Calculated properties

| Compound | Space group | Functional | Result |
|---|---|---|---|
| Mg4PbSiO8 | P3m1 | GGA-PBEsol | conventional cell volume (Z = 1) 162.1 Å³; volume per atom 11.58 Å³ |
| SnGaNi₁₂Fe₂ | I4/mmm, tetragonal | PET-OMat-S (machine-learned potential) | conventional cell volume (Z = 2) 371.2 Å³ |
| GaYbC₃ | P6/mmm, hexagonal | r²SCAN | conventional cell volume (10 atoms) 134.0 Å³ |
| V₂P (divanadium phosphide) | I4/mcm, tetragonal | PET-OMAD-S (machine-learned potential) | conventional cell volume (Z = 4) 145.8 Å³ |
| La2BiO2 | I4/mmm | GGA-PBEsol | conventional cell volume (Z = 2) 228.2 Å³; volume per atom 22.82 Å³ |
| MgYGe | P6₃/mmc, hexagonal | PET-OMat-S (machine-learned potential) | conventional cell volume 130.9 Å³; number of formula units Z 2 |
| Ga₃BP₄ | P4̄m2, tetragonal | GGA-PBEsol | conventional cell volume (Z = 1) 141.8 Å³ |
| Sc3ZnC | Imma | r²SCAN | conventional cell volume 357.8 Å³; number of formula units Z 4 |
| IrPt₃S₈ | P2/m, monoclinic | r²SCAN | conventional cell volume (24 atoms) 462.5 Å³ |
| Sn₂NiPd₂Au | P3m1, trigonal | GGA-PBEsol | conventional cell volume 97.37 Å³; number of formula units Z 1 |
| Nd5AlSe4 | I4/m | r2SCAN+rVV10 | conventional cell volume (Z = 2) 541.8 Å³ |
| Gd₄Si₃ | I4̄3d, cubic | r²SCAN | conventional cell volume 699.2 Å³; number of atoms in the cell 28 |